When N₄WZn₃ in No. 186 is calculated with r2SCAN, the electronic dielectric permittivity εel (r2SCAN meta-GGA) is 6.22.